| compound | symmetry | case | theory | molecular NH<sub>3</sub> adsorption energy (DFT, r2SCAN) [eV] |
|---|---|---|---|---|
| Sc<sub>3</sub>Sb<sub>2</sub>S | P-3m1 | (10-12) facet | r2SCAN meta-GGA | -1.08 |